Simulation summary

We ran HSE06 + SOC on holes in bismuth diselenide (BiSe<sub>2</sub>) (C2/m) and found that its maximum S²σ/τ at 300 K for abs(S) ≥ 100 μV/K is 8.1 ×10¹⁰ W/(m K² s).